| Crystal | Symmetry | System | Theory | Remark | Result | experimental value |
|---|---|---|---|---|---|---|
| cadmium aluminum hafnium oxide (CdAl2HfO6) | P-6m2, no. 187 | - | SevenNet-0 (machine-learned potential) | without LO-TO splitting | top optical phonon 707 cm-1 | - |
| tetragonal zirconia | - | Al at the Zr position | r2SCAN with HSE06 band edges | - | emission width at 300 K (electron capture at charge 0) 0.82 eV | - |
| ZnGeP2 (110) contacted by WSi2 (101) | - | - | r2SCAN+rVV10 with HSE06 band edges | this method failed a lab check: a barrier's change between two metals on one substrate | electron barrier 0.95 eV; hole barrier 0.91 eV | - |
| La6CoCl11 | P42/n | - | r2SCAN+rVV10 | - | nearest neighbours (La–Co) 2.41 Å; nearest neighbours (La–Cl) 2.78 Å | - |
| terbium copper antimonide (Tb3Cu3Sb4) | I-43d, no. 220 | - | r2SCAN | - | nearest neighbours (Cu–Sb) 2.65 Å; nearest neighbours (Tb–Cu) 2.93 Å | - |
| LiCa2SiN3 | P21/c, no. 14 | p-type carriers | r2SCAN + SOC | - | Seebeck coefficient at 900 K (doping 1e+18 per cm³) 828 μV/K; Seebeck coefficient at 900 K (doping 1e+19 per cm³) 630 μV/K; Seebeck coefficient at 900 K (doping 1e+20 per cm³) 432 μV/K; Seebeck coefficient at 900 K (doping 1e+21 per cm³) 232 μV/K | - |
| SrMg2Pt intermetallic | R3m, no. 160 | Fe at the Pt position, 1 of 8 replaced | r2SCAN | - | lattice constant a 4.660 Å; lattice constant c 16.97 Å; mean distance from the doped site to its 7 nearest neighbours 2.892 Å; change in volume per atom 0.826 % | - |
| SrYBS4 | P21/m, no. 11 | - | r2SCAN | - | gap slope with pressure -26.9 meV/GPa; calculated gap slope with log volume 1.47 eV; calculated least direct gap slope with log volume 0.56 eV; hydrostatic bulk modulus 54.6 GPa | - |
| gallium aluminum antimonide (Ga2AlSb3) | I-4m2, no. 119 | - | r2SCAN + SOC | The undoped crystal's own electrons and holes change the coefficient by 10 μV/K or more up to 10¹⁹ per cm³ at 900 K, and the second set's often at heavier doping and lower temperature too. Those values hang on the gap, and on giving electrons and holes the same relaxation time. r2SCAN usually makes a gap too narrow. HSE06 gives these bands a gap of 0.96 eV | undoped conductivity over relaxation time (600 K) 0.0081 ×10¹⁸ per Ω m s; undoped conductivity over relaxation time (900 K) 0.15 ×10¹⁸ per Ω m s | - |
| silver ditungstate (Ag2W2O7) | P-1, no. 2 | vacant W site, 2i site at (0.23, 0.25, 0.72) | r2SCAN with HSE06 band edges | - | unpaired electrons (charge -6) 0.00 | - |
| NiAs-type TiSe | P63/mmc | - | r2SCAN | - | nearest neighbours (Ti–Se) 2.63 Å | - |
| calcium nickel ruthenium silicide (Ca2Ni3RuSi4) | P-4m2, no. 115 | - | r2SCAN | - | energy of formation -0.68 eV/atom | - |
| Ba2OTe | P4/nmm, no. 129 | - | HSE06 | - | calculated least direct gap 1.61 eV | optical gap 3.0 eV (approximate value) |
| Lu2Ru1.25Sn0.75O7 | Fd-3m, no. 227 | random solid solution | r2SCAN | - | mixing energy 8.6 meV/atom; interaction parameter 0.202 eV per shared site; density 8.62 g/cm³; volume above Vegard's law 0.0 % | - |
| francium strontium tantalum oxide (Fr2SrTa2O7) | I4/mmm, no. 139 | - | r2SCAN | - | distance to the next valence band 0.00 eV | - |
| tantalum telluride (Ta3Te) | Pm-3n, no. 223 | - | HSE06 | - | density of states within about 0.4 eV of the Fermi level 0.406 states/eV per atom | - |
| Fe4Rh intermetallic | I4/m, no. 87 | - | r2SCAN | - | elastic constant (C16) 18.3 GPa | - |
| Zr4Ti2Ni9 | Cm | - | r2SCAN | - | mean distance from Zr to its 12 nearest neighbours 2.764 Å | - |
| Y6Ga2CN | P4/mmm, no. 123 | - | OFR2 | - | volume 21.6 Å³/atom | - |
| Rb2AgF5 | P4/mmm | - | r2SCAN | - | volume 19.9 Å³/atom | - |
| bromine (Br) | Cmce, no. 64 | - | r2SCAN+rVV10 | - | nearest neighbours (Br–Br) 2.36 Å | - |
| 3R-AgRhO2 | - | - | r2SCAN | - | mean on site force constant (Ag) 124 N/m; mean on site force constant (Rh) 511 N/m; mean on site force constant (O) 250 N/m | - |
| SnSb4Se7 | P21/m, no. 11 | - | r2SCAN+rVV10 shifted to the HSE06 gap | - | refractive index at 589 nm (nearly perpendicular to the ab plane) 4.05; refractive index at 589 nm (at 4° from a) 5.34; refractive index at 589 nm (along b) 6.08 | - |
| AgInSiSe4 | I-4, no. 82 | - | PBEsol | - | mean electron mass 0.14 m_e | - |
| RbRh(SeO4)2 | R-3, no. 148 | - | r2SCAN | - | field gradient Vzz (Rb) 4.92 ×10²¹ V/m²; field gradient's asymmetry (Rb) 0.00; quadrupole coupling size (Rb) 15.9 MHz; highest NQR line (Rb) 7.93 MHz; field gradient Vzz (Rh) -3.16 ×10²¹ V/m²; field gradient's asymmetry (Rh) 0.00 | - |
| lithium calcium tin telluride (Li2CaSn2Te4) | R3m, no. 160 | - | r2SCANh | - | volume 29.5 Å³/atom | - |
| SrAg2SiSeS3 | P1, no. 1 | - | r2SCAN | - | refractive indices for light polarised (at θ = 55° from z and φ = −32° from x) 2.314; refractive indices for light polarised (at θ = 35° from z and φ = 150° from x) 2.467; refractive indices for light polarised (at θ = 89° from z and φ = 58° from x) 2.537 | - |
| Ba5(BO3)3Cl | C2221, no. 20 | - | r2SCAN | - | r2SCAN gap without the coupling 4.28 eV | - |
| aluminum niobate (AlNbO4) | P2/c, no. 13 | - | r2SCAN | - | volume 10.0 Å³/atom | - |
| Li4AlSbO6 | C2, no. 5 | antimony-121 Mössbauer spectra | r2SCAN | - | isomer shift against InSb (Sb) 8.13 mm/s; quadrupole coupling (Sb) -1.28 mm/s; field gradient Vzz (Sb) 2.91 ×10²¹ V/m²; field gradient's asymmetry (Sb) 0.72 | - |
| HfZrCCl2 | P3m1, no. 156 | - | r2SCAN+rVV10 | - | energy of formation -1.76 eV/atom | - |
| calcium lanthanum nitride (Ca3La2N4) | C2/m, no. 12 | - | r2SCAN | - | elastic constant (C46) 9.9 GPa | - |